Compound  Symmetry  Theory  Result
monoclinic MgNa₄Si₂Se₆  C2, monoclinic  r²SCAN + SOC  energy separation of the spin-split valence bands 54 meV; spin splitting ΔCB 0.00 meV
triclinic C₉H₁₁N₃O₂S  P1̄, triclinic  r²SCAN + SOC  energy separation of the spin-split valence bands 0.00 meV; spin-splitting coefficient αVB 0.00 eV Å; spin splitting ΔCB 0.00 meV; spin-splitting coefficient α for conduction electrons 0.00 eV Å
trigonal La₂CF₂  P3̄m1, trigonal  r²SCAN + SOC  energy separation of the spin-split valence bands 0.00 meV; spin-splitting coefficient αVB 0.00 eV Å; spin splitting ΔCB 0.00 meV; spin-splitting coefficient α for conduction electrons 0.00 eV Å
C5H3N3O2  P21/c  r²SCAN + SOC  energy separation of the spin-split valence bands 0.00 meV; spin-splitting coefficient αVB 0.00 eV Å; spin splitting ΔCB 0.00 meV; spin-splitting coefficient α for conduction electrons 0.00 eV Å